lithium aluminum oxide (I-42d); DFT-r2SCAN; softest optical mode frequency at q = 0 (negative if unstable) 304.4 1/cm; orientationally averaged electronic relative permittivity εr,∞ 2.680; polarization-averaged long-wavelength refractive index 1.637; Δn (ne − no) 0.018 [experiment: LiAlO2 (phase not stated): refractive index 1.624 (at 589 nm, in the basal plane)]
Li3LaY2Se6 (C2/m); DFT-r2SCAN; average atomic basin volume of lithium from Bader analysis 4.2 Å^3; average atomic basin volume of lanthanum from Bader analysis 21.4 Å^3; average atomic basin volume of yttrium from Bader analysis 15.1 Å^3; average atomic basin volume of selenium from Bader analysis 37.7 Å^3
titanium disilicide (Pnma); DFT-r2SCAN; EFG Vzz (Ti) -2.69 ×10²¹ V/m²; quadrupole asymmetry parameter for titanium 0.62; abs(CQ) for Ti 16.1 MHz; Ti NQR frequency ν_NQR (highest line) 3.31 MHz
Sr3ZnPdO6 (R-3c); DFT-r2SCAN; Fröhlich polaron coupling constant for holes 3.64; hole polaron binding energy 196 meV; h⁺ polaron eff. mass 5.1 m₀; average energy of the polar longitudinal-optic modes 51 meV
non-crystalline 61.1ZnO·19.8In2O3·19.2MgO; DFT-r2SCAN (remark: a learned potential made the glass); static dielectric constant ε0 13.138
MgMnIr2 (P4/mmm); DFT-r2SCAN; manganese 3d occupation number per atom 5.5; occupied Mn 3d band center relative to the Fermi level -2.87 eV; iridium 5d occupation number per atom 8.3; occupied Ir 5d band center relative to the Fermi level -2.81 eV
Re2S2SeTe, 2D slab; WC+SOC (remark: doubtful); electron work function 4.64 eV
Ti2IrRh (Fm-3m); DFT-PBEsol; density of electronic states g(E) within roughly 0.2 eV on either side of the Fermi level 1.321 states/eV per atom; avg. Fermi velocity vF 3.279 10⁵ m/s; orientationally averaged unscreened plasma frequency 5.926 eV; orientationally averaged ρλ figure of merit 5.694 10⁻¹⁶ Ω m²